Computed values

Mn3Si (I-4) by r²SCAN → total spin moment per formula unit 0.00 μB
Mn2FeGa (P4/mmm) by r²SCAN → total spin moment per formula unit 0.00 μB
BaPPt (No. 198) by PBE → total spin moment per formula unit 0.00 μB
PtNi3 (Pmmm) by LDA → total spin moment per formula unit 2.36 μB
FrO₆TaU (No. 4) by r²SCAN → total spin moment per formula unit 0.00 μB
AlLiS₂ (No. 92) by r2SCAN+rVV10 → total spin moment per formula unit 0.00 μB
Ba₂CrHg₆O₂₄Os₄Sc₃ (No. 148) by r2SCAN+rVV10 → total spin moment per formula unit 3.00 μB
Ge₂KN₃ (No. 36) by HSE06 → total spin moment per formula unit 0.00 μB
NiAs-type AlP (No. 194) by r2SCAN+rVV10 → total spin moment per formula unit 0.00 μB
Cl₆FeKY (No. 149) by LDA (remark: another spin order may be lower) → total spin moment per formula unit 4.00 μB
Co₇Fe (No. 123) by r²SCAN → total spin moment per formula unit 15.41 μB
O₅Ti₃V (No. 8) by r²SCAN (remark: the magnetic order is undecided) → total spin moment per formula unit 0.00 μB
N₃W₂ (No. 8) by r²SCAN → total spin moment per formula unit 0.00 μB
Cu₂GeMnS₄ (No. 121) by HSE06 (remark: other calculations of this phase find no net moment) → total spin moment per formula unit 5.00 μB
Hf₃O₈Ti (No. 121) by r²SCAN → total spin moment per formula unit 0.00 μB
Ba₈O₂₄Ru₇ (No. 164) by r²SCAN → total spin moment per formula unit 0.00 μB
MnO₇V₂ (No. 176) by r2SCAN+U → total spin moment per formula unit 0.00 μB
C₂GdKO₆ (No. 15) by r²SCAN (remark: the magnetic order is undecided) → total spin moment per formula unit 0.00 μB
VReF6 (R-3) by PBE → total spin moment per formula unit 0.00 μB
HfN₂Nb (No. 194) by PBEsol → total spin moment per formula unit 0.00 μB
AgPdO2 (P2/m) by r²SCAN → total spin moment per formula unit 0.00 μB
Hf₂N₂O (No. 1) by r2SCANh → total spin moment per formula unit 0.00 μB
CoF₆K₂Li (No. 164) by r2SCAN+U → total spin moment per formula unit 0.00 μB
Ni₈Zn (No. 139) by LDA → total spin moment per formula unit 3.43 μB
MnO₇P₂ (No. 176) by r2SCAN+U (remark: the magnetic order is undecided) → total spin moment per formula unit 3.0 μB
S₂Zr (No. 186) by PBE → total spin moment per formula unit 0.00 μB
AlGaS₂Se (No. 9) by r²SCAN → total spin moment per formula unit 0.00 μB
Cr₃Ru₄V (No. 229) by PBEsol (remark: another spin order may be lower) → total spin moment per formula unit 6.18 μB
B₃TaTi (No. 63) by PBE → total spin moment per formula unit 0.00 μB
AsN₃Zn₂ (No. 36) by HSE06 → total spin moment per formula unit 0.00 μB
CoCu₂O₂Pb₂S₂ (No. 139) by HSE06 (remark: another spin order may be lower) → total spin moment per formula unit 2.68 μB
Fe₂GaPt (No. 123) by r²SCAN → total spin moment per formula unit 5.63 μB